DFT results

formula & space group & method & result \\
\hline
Cd$_2$Rb$_2$STe$_2$ & C2/m & r²SCAN+rVV10 & EFG tensor eigenvalue V$_{zz}$ for Rb 4.36 ×10²¹ V/m²; asymmetry parameter η of the Rb EFG tensor 0.10; Rb quadrupolar coupling magnitude 14.1 MHz; highest Rb NQR frequency 7.06 MHz; EFG tensor eigenvalue V$_{zz}$ for Cd -4.84 ×10²¹ V/m²; asymmetry parameter η of the Cd EFG tensor 0.72 \\
Ag$_5$SnZn & P4/mmm & r²SCAN & EFG tensor eigenvalue V$_{zz}$ for Zn 0.97 ×10²¹ V/m²; asymmetry parameter η of the Zn EFG tensor 0.00; Zn quadrupolar coupling magnitude 2.85 MHz; highest Zn NQR frequency 0.854 MHz; EFG tensor eigenvalue V$_{zz}$ for Sn -3.71 ×10²¹ V/m²; asymmetry parameter η of the Sn EFG tensor 0.00 \\
AuGa$_3$Pd$_4$Sr$_2$ & P$\bar{4}$m2 & r²SCAN & EFG tensor eigenvalue V$_{zz}$ for Sr 1.21 ×10²¹ V/m²; asymmetry parameter η of the Sr EFG tensor 0.51; Sr quadrupolar coupling magnitude 8.89 MHz; highest Sr NQR frequency 1.45 MHz \\
PdSr$_3$Zn & P2$_1$/m & r²SCAN & EFG tensor eigenvalue V$_{zz}$ for Pd 4.91 ×10²¹ V/m²; asymmetry parameter η of the Pd EFG tensor 0.88; Pd quadrupolar coupling magnitude 78.3 MHz; highest Pd NQR frequency 21.1 MHz; EFG tensor eigenvalue V$_{zz}$ for Zn -4.08 ×10²¹ V/m²; asymmetry parameter η of the Zn EFG tensor 0.04 \\
Ba$_2$O$_4$Ti & I4/mmm & r²SCAN & EFG tensor eigenvalue V$_{zz}$ for Ba -0.93 ×10²¹ V/m²; asymmetry parameter η of the Ba EFG tensor 0.00; Ba quadrupolar coupling magnitude 5.31 MHz; highest Ba NQR frequency 2.65 MHz; EFG tensor eigenvalue V$_{zz}$ for Ti -3.98 ×10²¹ V/m²; asymmetry parameter η of the Ti EFG tensor 0.00 \\
AgSiSr & I$\bar{4}$m2 & r²SCAN & EFG tensor eigenvalue V$_{zz}$ for Ag 14.1 ×10²¹ V/m²; asymmetry parameter η of the Ag EFG tensor 0.21; EFG tensor eigenvalue V$_{zz}$ for Si 0.22 ×10²¹ V/m²; asymmetry parameter η of the Si EFG tensor 0.21 \\
Ba$_3$In$_3$PdSn$_2$ & P$\bar{6}$2m & r²SCAN & EFG tensor eigenvalue V$_{zz}$ for Sn -30.9 ×10²¹ V/m²; asymmetry parameter η of the Sn EFG tensor 0.00 \\
Cu$_4$LaMg$_8$ & I4/mmm & r²SCAN & EFG tensor eigenvalue V$_{zz}$ for La 5.74 ×10²¹ V/m²; asymmetry parameter η of the La EFG tensor 0.00; La quadrupolar coupling magnitude 28.6 MHz; highest La NQR frequency 6.13 MHz; EFG tensor eigenvalue V$_{zz}$ for Cu -2.29 ×10²¹ V/m²; asymmetry parameter η of the Cu EFG tensor 0.54 \\